Simulation summary

* NaFeIn2F6 in Fm-3m: r2SCAN+U ΔE_hull 122 meV per atom, theoretical density 4.65 g/cm^3
* B2 InRh: DFT-HSE06 density of states N(E) averaged over approximately EF ± 0.2 eV 0.342 states/eV per atom, Fermi velocity averaged over the Fermi surface 7.757 10⁵ m/s
* tetragonal AgGaS₂, +3.6% biaxial strain in the (100) plane, other dimensions held: DFT-HSE06 electron band mass 0.18 m_0
* ordered Ga₀.₇₅Al₀.₂₅N in Cm, Al 2p3/2 core-level photoemission: DFT-HSE06 BE relative to the VBM 71.25 eV
* ScZrIrPd intermetallic in F-43m: DFT-r2SCAN orbital-resolved DOS at EF for Sc 3d (eV⁻¹ per Sc atom) 0.53, orbital-resolved DOS at EF for Zr 4d (eV⁻¹ per Zr atom) 0.84, orbital-resolved DOS at EF for Ir 5d (eV⁻¹ per Ir atom) 0.27, orbital-resolved DOS at EF for Pd 4d (eV⁻¹ per Pd atom) 0.29
* Mg2Hg3Te5 in I-4m2: DFT-PBEsol elastic constant C33 47.14 GPa, elastic constant C44 17.39 GPa, median of the optical transition energies 3.152 eV, Poisson's ratio νH in the Hill approximation 0.353, speed of sound (longitudinal, polycrystalline) 2.996 km s⁻¹, S-wave velocity of the polycrystalline material 1.429 km s⁻¹
* alpha-BeI2 in Ibam: r2SCAN+rVV10 average volume of beryllium atoms by Bader partitioning 2.6 Å³, average volume of iodine atoms by Bader partitioning 49.6 Å³
* orthorhombic Ca₂Sn, temperature: 300, mass of: Ca, mass: 300.0: Boltzmann equation in r2SCAN, with Ca's mass set to 300 average lattice thermal conductivity at 300 K (BTE, r2SCAN) with the atomic mass of one element changed 0.87 W/(m K), lattice thermal conductivity along the most conductive direction at 300 K (BTE, r2SCAN, atomic mass of one element changed) 0.98 W/(m K), smallest principal component of the lattice thermal conductivity tensor at 300 K from the Boltzmann transport equation with r²SCAN and a modified mass for one element 0.72 W/(m K), r2SCAN-BTE phonon thermal conductivity anisotropy factor (highest/lowest direction) at 300 K after changing the atomic mass of one element 1.35, κ_lat (avg., isotopically pure, 300 K, r2SCAN-BTE, mass of one element modified) 0.88 W/(m K), mean relative phonon linewidth at 300 K (BTE, r2SCAN, one element's mass changed) 2.12 %